First-principles data

Q: What does r²SCAN give for MgZn7O8 (P3m1) (gap: HSE06, wavelength: 532, thickness: 500)?
A: The calculated Kane energy of the transition across the least direct gap is 3.21 eV.

Task: estimate the optB88-vdW result for CuSnBi (P63mc).
Answer: formation energy 0.17 eV/atom

Q: What does r²SCAN give for orthorhombic thallium aluminum fluoride (Tl2AlF5) (Cmcm)?
A: The field gradient Vzz (Tl) is 6.97 ×10²¹ V/m², the field gradient's asymmetry (Tl) is 0.25, the field gradient Vzz (Al) is 2.54 ×10²¹ V/m², the field gradient's asymmetry (Al) is 0.00, the quadrupole coupling size (Al) is 8.99 MHz and the highest NQR line (Al) is 2.70 MHz.

Q: What does r2SCAN+rVV10 give for orthorhombic BaCl2?
A: The mean Bader basin volume (Ba) is 25.8 Å³ and the mean Bader basin volume (Cl) is 30.5 Å³.

Task: estimate the DFT-LDA result for a (0001)-oriented surface of rhombohedral Fe4CoAl2 intermetallic (R-3m) (11.5 Å film).
Answer: density of states within about 0.2 eV of the Fermi level 0.787 states/eV per atom, spin polarisation near the Fermi level 12.26 % and largest spin moment on one atom 2.452 μB

Task: estimate the DFT-LDA result for the orthorhombic SrCO3 (110) surface (Ama2) (10.7 Å film).
Answer: surface ionization energy 5.72 eV

Q: What does r2SCANh give for rhombohedral Mg3Al2S5Se (R3)?
A: The calculated smallest direct gap is 3.950 eV.

Q: What does BLYP+D3(BJ) give for orthorhombic Mg4SiGeO8 (Pmc21) (remark: doubtful: it includes the strain energy of another functional's geometry)?
A: The energy of mixing from Mg2SiO4 and Mg2GeO4 in the Pnma structure is 4.712 meV/atom.

Task: estimate the r2SCAN+rVV10 shifted to the HSE06 gap result for orthorhombic lanthanum aluminum sulfide (La3AlS6) (Cmc21).
Answer: refractive index at long wavelengths 2.35, electronic permittivity 5.53, refractive index at 589 nm 2.47, birefringence at long wavelengths 0.040, birefringence at 589 nm 0.053 and Abbe number 15

Task: estimate the r2SCAN+rVV10 result for trigonal Ba6N3ClF2 (P-3m1).
Answer: hole mass (in the ab plane) 3.2 m_e and hole mass (along c) 46 m_e

Task: estimate the r2SCAN+rVV10 shifted to the HSE06 gap result for monoclinic C16H14Cu2I2N4S2 (P21/c).
Answer: calculated onset above band gap 0.06 eV, onset of direct absorption at 10 per μm 4.03 eV, direct absorption at 589 nm 0.00 per μm and efficiency of an ideal solar cell 0.5 μm thick by direct absorption 10.5 %

Task: estimate the r2SCAN shifted to the HSE06 gap result for Cu2O(SeO3) (P213).
Answer: onset of direct absorption at 10 per μm 3.76 eV, direct absorption at 589 nm 0.00 per μm and efficiency of an ideal solar cell 0.5 μm thick by direct absorption 0.7 %

Q: What does r²SCAN give for orthorhombic Al2CO (Pna21)?
A: The powder d is 1.52 pm/V, the largest d with pump and harmonic polarised alike is 3.04 pm/V and the Miller ratio is 0.025 pm/V.

Q: What does r²SCAN give for tetragonal rhodium titanium germanide (Rh2TiGe) (I4/mmm) (remark: metallic, and in good metals electrons carry most of the heat)?
A: The bulk over shear modulus is 2.83, the longitudinal sound speed is 5.83 km/s, the transverse sound speed is 2.86 km/s, the mean sound speed is 3.21 km/s, the Debye temperature is 396 K and the minimum lattice thermal conductivity is 1.1 W/(m K).

Q: What does GGA-PBEsol give for Mg4Bi3SbO14 (C2/m)?
A: The formation energy is -1.58 eV/atom.

Q: What does r2SCAN+rVV10 give for cubic Pd4Al3Ga intermetallic (Im-3m)?
A: The calculated band gap is 0.00 eV.

Q: What does r2SCAN+rVV10 give for monoclinic sodium praseodymium thulium selenide (Na3Pr2TmSe6) (C2/m)?
A: The mean Bader charge (Na) is 0.86 e, the mean Bader charge (Pr) is 1.88 e, the mean Bader charge (Tm) is 1.92 e and the mean Bader charge (Se) is -1.38 e.

Q: What does r2SCAN+U give for triclinic KCuP3O9 (P1)?
A: The energy above hull is 0.0 meV/atom and the density is 2.73 g/cm³.

Task: estimate the r2SCAN with HSE06 band edges result for Li vacancy in Li4GeO4 (Cmcm) (site 8g at 0.15 0.27 0.25) (remark: further charges may be stable).
Answer: emission width at 300 K (electron capture at charge 0) 0.71 eV

Q: What does vdW-DF2 give for alpha-Ca?
A: The lattice constant a is 5.484 Å.
Experimentally, it has a = 5.56 Å (fcc, X-ray diffraction).

Q: What does r2SCAN shifted to the HSE06 gap give for K3NaCu2F9 (P-3m1)?
A: The onset of direct absorption at 10 per μm is 1.08 eV.

Task: estimate the r2SCAN+rVV10 result for CuAu(101) on a polar orthorhombic hafnia-type HfO2(110) substrate.
Answer: spacing 2.14 Å

Q: What does r²SCAN give for tetragonal rubidium protactinium oxide (Rb4PaO5) (I4)?
A: The density is 5.09 g/cm³.

Task: estimate the r²SCAN result for Cs2B12H12 (Fm-3).
Answer: distance to the next valence band 0.00 eV

Q: What does Boltzmann equation in r2SCAN, with Al's mass set to 69.7 give for InAlO3 (P63/mmc) (temperature: 300, mass of: Al, mass: 69.7)?
A: The mean lattice thermal conductivity at 300 K by the Boltzmann equation in r2SCAN, with one element's mass changed is 31.02 W/(m K), the lattice thermal conductivity in its best direction at 300 K by the Boltzmann equation in r2SCAN, with one element's mass changed is 32.13 W/(m K), the lattice thermal conductivity in its worst direction at 300 K by the Boltzmann equation in r2SCAN, with one element's mass changed is 28.81 W/(m K), the ratio of the best direction's lattice thermal conductivity to the worst's at 300 K by the Boltzmann equation in r2SCAN, with one element's mass changed is 1.12, the mean lattice thermal conductivity with one isotope of each element at 300 K by the Boltzmann equation in r2SCAN, with one element's mass changed is 31.06 W/(m K) and the mean width of the phonons, as a share of their frequency, at 300 K by the Boltzmann equation in r2SCAN, with one element's mass changed is 1.32 %.

Q: What does r2SCAN+rVV10 give for a-Si0.93B0.07O0.296N1.113 (remark: a learned potential made the glass)?
A: The density is 2.901 g/cm³, the Young's modulus is 211.687 GPa, the mean coordination of the cations is 3.944, the mean bond length is 1.708 Å and the formation energy is -1.369 eV/atom.

Q: What does r²SCAN give for RbMgPO4 (Pna21)?
A: The volume is 15.9 Å³/atom.

Task: estimate the r2SCAN+U+rVV10 result for monoclinic MnSO4·4H2O (P21/c).
Answer: energy above hull 1 meV/atom and density 2.33 g/cm³
When it is measured, the density is 2.2 g/cm³ (monoclinic).

Q: What does r²SCAN give for rhombohedral potassium barium phosphide (KBa2P) (R-3m) (remark: the magnetic order is undecided)?
A: The net magnetic moment is 0.18 μB/atom.

Q: What does r²SCAN give for a (110)-oriented surface of tetragonal Hf5MoFe4 intermetallic (P4/mmm) (6.6 Å film)?
A: The work function is 4.49 eV.

Task: estimate the GGA-PBEsol result for Ba8Cu5AuZn2 (Fmm2).
Answer: volume 32.1 Å³/atom

Q: What does r²SCAN give for orthorhombic Mg2TiPd3 intermetallic (Cmmm)?
A: The volume is 15.8 Å³/atom.